r²SCAN run on Ca2Ni3PtAs4 in P-4m2 finished: states at the Fermi level = 0.50 per eV per atom
HSE06 run on rhombohedral RbScS₂ in No. 166, (112̄0) face, thickness t = 5.7 Å finished: calculated smallest direct gap = 2.655 eV
HSE06 run on rutile TiO₂ in No. 136, diffusion of interstitial P, q=+5 (remark: In r2SCAN a form with the displaced host atom further from the guest, or the host further rearranged, lies up to 0.5 eV below the lowest compact form) finished: migration barrier (along [0 0 1]) = 0.68 eV
r2SCAN+rVV10 run on monoclinic PSe in No. 12, temp. 300 K finished: cubic forces at classical thermal displacements percent of harmonic = 16, four phonon percent of heat carrying phonons scattering = 27, tunnelling percent of conductivity = 1